{"formula": "VHf₂S₄Te₂", "case": "Cl(S) defect (next to 1 Hf and 2 V) in a sheet, substituted fraction x = 1/12", "xc": "DFT-PBEsol", "vacuum work function [eV]": 5.16}
{"formula": "hexagonal titanium diboride(101̄1) surface", "case": "6.1 Å thick", "xc": "DFT (r2SCAN)", "vacuum work function [eV]": 4.47, "expt.": "TiB2 (P6/mmm): work function = 4.1 eV (298 K)"}
{"formula": "Al₂MgSc(1 0 1) surface", "sg": "P4/mmm", "xc": "DFT (r2SCAN)", "vacuum work function [eV]": 3.68}
{"formula": "AuO(1 1 1̄) surface", "sg": "C2/c", "case": "top layer O, then 3 Au", "xc": "DFT (r2SCAN)", "vacuum work function [eV]": 5.72}
{"formula": "MgCa₃Sr₄(1 0 0) surface", "sg": "P4/mmm", "case": "top layer 4 Sr, then Ca₃Mg", "xc": "DFT (r2SCAN)", "vacuum work function [eV]": 2.64}
{"formula": "Ru₂Sc(0001) surface", "sg": "P6₃/mmc", "case": "top layer Ru, then Sc", "xc": "DFT (r2SCAN)", "vacuum work function [eV]": 3.16}
{"formula": "ZrNi2Sn", "sg": "P63/mmc", "case": "(10-10) surface, 11.0 Å film", "xc": "hybrid DFT (HSE06)", "vacuum work function [eV]": 3.56}
{"formula": "ordered ScSe₀.₈S₀.₂(101̄7) surface", "sg": "R3̄m", "xc": "DFT (r2SCAN)", "vacuum work function [eV]": 3.09}
{"formula": "Ca₅Sb₂As₂(1 1 0) surface", "sg": "Cmce", "case": "top layer a half layer of Ca, then Ca and Sb", "xc": "r2SCAN+rVV10", "vacuum work function [eV]": 3.69}
{"formula": "RuTa₃(2 1 2) surface", "sg": "P4/mmm", "xc": "DFT (r2SCAN)", "vacuum work function [eV]": 3.96}
{"formula": "silver subfluoride (Ag2F)", "sg": "P-3m1", "case": "(0001) surface, ending in half a plane of F over Ag", "xc": "DFT (r2SCAN)", "vacuum work function [eV]": 6.62}
{"formula": "AuHf(2 1 0) surface", "sg": "Pm3̄m", "xc": "DFT-PBEsol", "vacuum work function [eV]": 4.21}
{"formula": "Ni₂CoSc₈(0 0 1) surface", "sg": "C2/m", "case": "top layer ScNi, then Sc", "xc": "DFT (r2SCAN)", "vacuum work function [eV]": 3.11}
{"formula": "Ir₂Ti(3 1 0) surface", "sg": "C2/m", "xc": "DFT (r2SCAN)", "vacuum work function [eV]": 4.92}
{"formula": "Mg3Nb6O11", "sg": "P-3m1", "case": "(01-11) surface, ending in half a plane of Mg over Nb", "xc": "DFT (r2SCAN)", "vacuum work function [eV]": 2.34}
{"formula": "Al₃CuNi₂(0 0 1) surface", "sg": "P4/mmm", "case": "top layer Cu, then Al", "xc": "DFT (r2SCAN)", "vacuum work function [eV]": 4.40}
{"formula": "Ca4IrGa", "sg": "C2/c", "case": "(11-1) surface, ending in Ca over Ca and Ir", "xc": "DFT (r2SCAN)", "vacuum work function [eV]": 2.80}
{"formula": "SnNi₄U(1 1 0) surface", "sg": "F4̄3m", "case": "top layer 2 Ni, then UNi₂Sn", "xc": "DFT (r2SCAN)", "vacuum work function [eV]": 4.43}
{"formula": "half-Heusler PbPtHf(1 1 0) surface", "case": "6.8 Å thick", "xc": "DFT (r2SCAN)", "vacuum work function [eV]": 4.43}
{"formula": "Ta₆Mg₃O₁₁(011̄1) surface", "sg": "P3̄m1", "case": "top layer a half layer of Mg, then Ta₄O₅", "xc": "DFT (r2SCAN)", "vacuum work function [eV]": 3.42}
{"formula": "Zn₇Ta₆(011̄8) surface", "sg": "R3̄m", "xc": "DFT (r2SCAN)", "vacuum work function [eV]": 4.36}
{"formula": "CoFe₅Ge₆(0 0 1) surface", "sg": "P2/m", "case": "top layer FeGe, then Ge and 2 Fe", "xc": "DFT (r2SCAN)", "vacuum work function [eV]": 4.46}
{"formula": "ZrY₂As₃(1 1 0) surface", "sg": "I4/mmm", "case": "11.2 Å thick", "xc": "hybrid DFT (HSE06)", "vacuum work function [eV]": 3.47}
{"formula": "ScNiAl2", "sg": "Cmcm", "case": "(041) surface, no spin", "xc": "DFT (r2SCAN)", "vacuum work function [eV]": 3.92}
{"formula": "GaCr₂N(101̄1) surface", "sg": "P6₃/mmc", "case": "top layer N, then Ga", "xc": "DFT (r2SCAN)", "vacuum work function [eV]": 4.70}
{"formula": "In4Se3S", "case": "Cl substituting for S (site 2 of 2) in a sheet, 1 in 4", "xc": "DFT-PBEsol", "vacuum work function [eV]": 4.12}
{"formula": "RuAs3", "sg": "P-1", "case": "(001) surface, 11.6 Å film", "xc": "hybrid DFT (HSE06)", "remark": "doubtful", "vacuum work function [eV]": 4.82}
{"formula": "MoN", "sg": "Pm-3m", "case": "(110) surface", "xc": "DFT (r2SCAN)", "vacuum work function [eV]": 4.09, "expt.": "MoN (phase not stated): work function = 5.33 eV (capacitor top electrode material)"}
{"formula": "SrNiH3", "sg": "P63/mmc", "case": "(11-20) surface, no spin", "xc": "DFT (r2SCAN)", "vacuum work function [eV]": 2.65}
{"formula": "Ru₃W(0 1 1) surface", "sg": "Pmm2", "case": "top layer Ru, then W", "xc": "DFT (r2SCAN)", "vacuum work function [eV]": 4.52}
{"formula": "Bi₃Pb₅(3 1 0) surface", "sg": "I4/mcm", "xc": "r2SCAN+rVV10", "vacuum work function [eV]": 3.92}
{"formula": "Zr₂Te₃(112̄4) surface", "sg": "P3̄1c", "xc": "DFT (r2SCAN)", "vacuum work function [eV]": 4.04}